FeCoB2 (Pmc2_1)
functional: r²SCAN
unit-cell volume (8 atoms): 62.32 Å³

Rb5As2Br2 (Cmce)
functional: r²SCAN+rVV10
unit-cell volume (36 atoms): 1342 Å³